| Compound | Symmetry | Functional | Remark | Total magnetic moment [μB/formula unit] |
|---|---|---|---|---|
| Li₂PbGeO₄ | I4̄2m, no. 121 | r2SCAN | - | 0.00 |
| Co₂AgCu₂In | P3m1, no. 156 | PBEsol | another spin order may be lower | 2.15 |
| Mg3BeSe4 | I-42m | HSE06 | - | 0.00 |
| AlSnAsO₄ | P2₁/c, no. 14 | r2SCAN+rVV10 | - | 0.00 |
| BaPt₃Al₅ | Cmcm, no. 63 | r2SCAN | - | 0.00 |
| Ca₂MgAsN | P2₁/m, no. 11 | r2SCAN | - | 0.00 |
| Zr2HIBr5 | Pm | optB86b-vdW | - | 0.00 |
| tetragonal BiOBr | P4/nmm | r2SCANh | - | 0.00 |
| LiHB2O4 | Pc | r2SCAN | - | 0.00 |
| TmAgZn | Pnma, no. 62 | r2SCAN | 4f moments left out | 0.00 |
| Pd₂As | Cmc2₁, no. 36 | r2SCAN | - | 0.00 |
| Ti₂B₂C | P6₃/mmc, no. 194 | PBEsol | - | 0.00 |
| Ti₃Co₂Zn₃ | P6̄2m, no. 189 | r2SCAN | - | 0.00 |
| Ti₂Co₂Ag | Immm, no. 71 | r2SCAN | doubtful; another spin order may be lower | 0.62 |
| K₉Se | P3̄m1, no. 164 | r2SCAN | - | 0.00 |
| C₇H₇Cl₂CuNO | P1̄, no. 2 | r2SCAN+rVV10 | - | 1.00 |
| Ba₂DyBiO₆ | Fm3̄m, no. 225 | r2SCAN | 4f moments left out | 0.00 |
| CaMg₂SbN | P4/mmm, no. 123 | LAK | - | 0.00 |
| Ba₃MgIr₂O₉ | P3̄m1, no. 164 | r2SCAN | - | 0.00 |
| NiCu₂Mn₂O₆ | R3, no. 146 | PBEsol | another spin order may be lower | 2.00 |
| MnAg₂Au₆Cu₂ | C2/m, no. 12 | LDA | another spin order may be lower | 4.06 |
| RbInGa₂ | C2, no. 5 | r2SCAN | - | 0.00 |
| marcasite-type ruthenium diphosphide | - | r2SCAN | - | 0.00 |
| Li4WO5 | Cm | r2SCAN+U | - | 0.00 |